Simulation summary

MgCdZn2Te4 in Amm2 was studied in DFT-PBEsol, where its volume of the conventional unit cell (16 atoms) equals 491.9 Å³.

Within LAK, trigonal BaTiTe3 in P3m1, no. 156 is found to have a volume of the conventional unit cell (5 atoms) of 177.5 Å³ and a volume per atom of 35.50 Å³.

Within PET-OMat-S (machine-learned potential), WTiIr2Co4 in Amm2 is found to have a volume of the conventional unit cell (16 atoms) of 203.4 Å³ and a volume per atom of 12.71 Å³.

δ-niobium mononitride was studied in DFT (r2SCAN), where its volume of the conventional unit cell (Z = 4) equals 85.60 Å³ and its volume per atom equals 10.70 Å³.

Within DFT-PBEsol, CrTi15N16 in Im-3m is found to have a volume of the conventional unit cell of 590.7 Å³ and a number of atoms in the cell of 64.

NaMn3O6 in C2/m was studied in DFT (r2SCAN), where its volume of the conventional unit cell equals 233.8 Å³ and its number of formula units Z equals 2.

Within DFT (r2SCAN), tetragonal Hf2RhAu3 in P4mm, no. 99 is found to have a volume of the conventional unit cell of 106.6 Å³ and a number of formula units Z of 1.

monoclinic potassium tetratitanate in C2/m, no. 12 was studied in r2SCAN+U, where its volume of the conventional unit cell equals 801.6 Å³ and its number of atoms in the cell equals 60.